Q: What does DFT-PBEsol give for NbP (P6̄m2)?
A: The cell volume V is 31.13 Å³, the number of atoms in the cell is 2 and the volume per atom is 15.56 Å³.

Task: estimate the MS0 result for TiVCo₂Sb₂ (P4̄m2).
Answer: unit cell volume 98.18 Å³ and number of atoms in the cell 6

Task: estimate the DFT (LDA) result for Cd₄Sb₂S (I4/mmm).
Answer: unit cell volume 362.3 Å³, number of formula units Z 2 and volume per atom 25.88 Å³

Task: estimate the PET-OMAD-S (machine-learned potential) result for CdHgZn₃Se₅ (R3m).
Answer: conventional cell volume (hexagonal axes) 741.6 Å³ and number of formula units Z 3